DFT results

Formula; Symmetry; Case; Theory; Remark; Result
cesium lead uranium sulfide Cs4PbU3S12; Im-3m; -; r2SCAN+rVV10; -; volume per atom 28.9 A^3/atom
TiRu4Al3 intermetallic; I4/mmm; -; HSE06; -; lowest zone-center optical phonon frequency (negative if imaginary) 156.0 cm^-1
silver copper fluoride Ag7CuF12; R-3; -; r2SCAN; -; density ρ 6.09 g/cm³
SrTiCu intermetallic; P4mm; -; r2SCAN; -; "highest magnetic moment on any atom 0.47 μ_B; spontaneous magnetization 0.00 T; absolute spin polarisation at the Fermi level 0.00 %; energy by which FM order is favored over the best competing order -31 meV per magnetic atom"
thallium indium chloride TlInCl2; Amm2; -; r2SCAN+rVV10 shifted to the HSE06 gap; -; "n_∞ 2.36; high-frequency dielectric constant 5.58; n(589 nm) 2.60; long-wavelength refractive-index anisotropy 0.186; Δn(589 nm) 0.253; lowest photon energy with direct absorption coefficient α_dir ≥ 1 μm⁻¹ 2.28 eV"
iron vanadium telluride FeVTe3; P21/m; -; r2SCAN+rVV10; -; bulk modulus K 27 GPa
In(101) on La2O3(0001) (A-type sesquioxide structure); -; -; r2SCAN+rVV10; this method failed a lab check: a work of adhesion's change between two substrates; "interface separation energy 0.590 J/m^2; interfacial work of adhesion (bounded above by 2γ of the metal) 0.591 J/m^2; contact angle 81.7 deg"
lanthanum zirconium palladium germanide LaZrPd2Ge2; P-3m1; -; r2SCAN; -; lowest zone-center optical phonon frequency (negative if imaginary) -32.85 cm^-1
Nb2CrIr9; P4/mmm; -; r2SCAN; -; calculated energy gap including spin-orbit interaction 0.00 eV
CaSiO2; P21/m; -; r2SCAN; -; net spin moment 0.00 μB per atom
sodium lithium nickel hydride NaLiNiH4; I4mm; -; r2SCAN; -; "nearest-neighbour bond length d(Ni–H) 1.58 Å; nearest-neighbour bond length d(Li–H) 2.06 Å; nearest-neighbour bond length d(Na–H) 2.20 Å"
CsKCo2Br6; C2/c; -; r2SCAN+U+rVV10; -; formation enthalpy -1.19 eV/atom
platinum tin oxide PtSnO4; P2/m; -; r2SCAN shifted to the HSE06 gap; -; "n_∞ 2.38; high-frequency dielectric constant 5.68; n(589 nm) 2.42; long-wavelength refractive-index anisotropy 0.270; Δn(589 nm) 0.308; lowest photon energy with direct absorption coefficient α_dir ≥ 1 μm⁻¹ 1.55 eV"
monoclinic gallia; -; interstitial Ga next to a C-for-O substitution; HSE06; -; "metastable charge-state transition level (2+/+) referenced to the VBM 1.74 eV; metastable charge-state transition level (2+/+) under the CBM 2.45 eV"
potassium strontium osmium oxide K2SrOsO5; Immm; 189Os Mössbauer spectrum; r2SCAN; -; Os Mössbauer isomer shift with respect to the ¹⁸⁹Ir source -0.97 mm/s
zirconium niobium carbide ZrNb5C5; C2/m; -; PBEsol+DMFT at 600 K with a fixed double counting; -; share of the density of states projected onto magnetic ions at the poorer gap edge in dynamical mean-field theory (0 if there is no gap or a wide band sets it) 0.00 %